Calculated properties

Compound  Space group  observed  Theory  Result
intermetallic CaCo2Zn2  I4/mmm  -  r2SCAN meta-GGA  density 5.77 g/cm³; cohesive energy 2.79 eV/atom; states at Fermi level 0.387 per eV per atom
MgPd2In  Fm-3m  -  r2SCAN meta-GGA  density 8.81 g/cm³; energy above competing phases -15 meV/atom; cohesive energy 3.78 eV/atom; states at Fermi level 0.35 per eV per atom
LiBeH3 (lithium beryllium hydride)  P-1  -  r2SCAN meta-GGA  density 0.63 g/cm³; cohesive energy 2.73 eV/atom
intermetallic Gd5CuBi3  P63/mcm  -  r2SCAN+rVV10  density 10.03 g/cm³; energy above competing phases -7 meV/atom; cohesive energy 4.53 eV/atom; states at Fermi level 0.36 per eV per atom
BeAl2S4 (beryllium aluminum sulfide)  I-4  -  r2SCAN+rVV10  density 2.40 g/cm³; energy above competing phases 8 meV/atom; cohesive energy 4.63 eV/atom
rubidium borohydride (RbBH4)  Fm-3m  RbBH4 (cubic, Fm-3m): density 1.92 g/cm³  r2SCAN+rVV10  density 1.99 g/cm³; energy above competing phases 79 meV/atom; cohesive energy 3.13 eV/atom
AgI3 (silver iodide)  R-3m  -  r2SCAN+rVV10  density 5.31 g/cm³; cohesive energy 1.98 eV/atom
Na4Li2Te5 (sodium lithium telluride)  Imm2  -  r2SCAN meta-GGA  density 3.88 g/cm³; energy above competing phases 112 meV/atom; cohesive energy 2.57 eV/atom
Ga4B6O15  R3  -  r2SCAN meta-GGA  density 3.64 g/cm³; energy above competing phases 29 meV/atom; cohesive energy 6.00 eV/atom
CrTiF5 (chromium titanium fluoride)  C2/c  -  r2SCAN+U  density 3.34 g/cm³; energy above competing phases 15 meV/atom
LaAgO2 (lanthanum silver oxide)  R-3m  -  BEEF-vdW  density 5.75 g/cm³
CsLiF2 (cesium lithium fluoride)  I-42d  -  r2SCAN+rVV10  density 4.37 g/cm³; energy above competing phases 53 meV/atom; cohesive energy 4.05 eV/atom
Y2Co2Ga  Immm  -  r2SCAN meta-GGA  density 6.44 g/cm³; cohesive energy 4.43 eV/atom; states at Fermi level 0.35 per eV per atom
Ti3TaNb6  P4mm  -  DFT (PBE)  density 8.22 g/cm³; energy above competing phases 48 meV/atom; cohesive energy 6.54 eV/atom; states at Fermi level 1.83 per eV per atom
NdPt3BeB (neodymium platinum beryllium boride)  P-6m2  -  r2SCAN+rVV10  density 14.06 g/cm³; states at Fermi level 0.336 per eV per atom
Ra3Cd2O3S2  R3m  -  r2SCAN+rVV10  density 6.85 g/cm³; energy above competing phases 29 meV/atom; cohesive energy 4.20 eV/atom